DFT results

| formula | symmetry | system | method | remark | result | experiment |
|---|---|---|---|---|---|---|
| CaAl2Si2-type Mg₂BaAs₂ | - | lanthanum on the barium site (La_Ba), growth conditions most conducive to defect formation | r2SCAN+rVV10 with HSE06 band edges | - | formation energy with Fermi level at valence band top (charge +1) -1.26 eV; formation energy with Fermi level at valence band top (charge 0) 0.38 eV | - |
| monoclinic MnZn₄Se₅ | Cm, No. 8 | - | r2SCAN and PBEsol+U | - | strongest infrared line 200 cm-1; strongest infrared line's intensity 304 km/mol; total infrared intensity 1707 km/mol; highest polar longitudinal frequency 249 cm-1 | - |
| CrB-type tantalum monoboride | - | - | r2SCAN | - | calculated band gap 0.00 eV | band gap 0 eV (a metal, no gap) |
| orpiment (arsenic trisulfide) | P2₁/c, No. 14 | selenium on the arsenic site (Se_As), Wyckoff 4e, x = 0.1, y = 0.31, z = 0.23 | r2SCAN+rVV10 with HSE06 band edges | - | transition level above valence band (+1/0) 1.20 eV; transition level below conduction band (+1/0) 1.52 eV; transition level above valence band (0/-1) 1.46 eV; transition level below conduction band (0/-1) 1.26 eV | - |
| orthorhombic GaPd₃Li | Cmcm, No. 63 | - | r2SCAN | - | field gradient Vzz (Li) -0.03 ×10²¹ V/m²; field gradient Vzz (Ga) -0.48 ×10²¹ V/m²; field gradient's asymmetry (Ga) 0.32; quadrupole coupling size (Ga) 2.00 MHz; highest NQR line (Ga) 1.02 MHz | - |
| monoclinic GdLa₁₅O₂₄ | C2, No. 5 | - | r2SCAN | - | electrons per atom (filled shells, La 5d) 1.2; band centre from the valence band top (filled shells, La 5d) -1.59 eV; electrons per atom (filled shells, La 4f) 0.2; band centre from the valence band top (filled shells, La 4f) -0.76 eV; electrons per atom (filled shells, Gd 5d) 1.2; band centre from the valence band top (filled shells, Gd 5d) -1.56 eV | - |
| orthorhombic La₄AsSe₃ | Cmmm, No. 65 | - | r2SCAN+rVV10 | - | band centre from the Fermi level (filled shells, As 4p) -2.77 eV; electrons per atom (filled shells, Se 4p) 4.5; band centre from the Fermi level (filled shells, Se 4p) -4.39 eV | - |
| a-Ti₀.₇Si₀.₃O₂/GaN heterojunction | - | - | r2SCAN with hybrid band edges | a learned potential made the glass | hole barrier 1.48 eV | - |
| hexagonal Sc₅Ge₃C | P6₃/mcm, No. 193 | - | r2SCAN | - | nearest neighbours (Sc–C) 2.29 Å; nearest neighbours (Sc–Ge) 2.83 Å | - |
| GaS on BiI3 | - | - | r2SCAN+rVV10 | - | binding energy 10.30 meV/Å²; spacing 3.62 Å; interface dipole 0.006 eV | - |
| tetragonal InYLa₂C | P4/mmm, No. 123 | - | r2SCAN | - | interband ε2 (3 eV) 11; interband ε2 (5 eV) 8.6 | - |
| Ba5P2O2 | Fmmm | - | r2SCAN+rVV10 | - | electron density of states mass 0.40 m_e; effective density of conduction states at 300 K 6.4e+18 per cm³; distance to the next conduction band 0.22 eV; hole mass 1.1 m_e; hole density of states mass 2.6 m_e; effective density of valence states at 300 K 1e+20 per cm³ | - |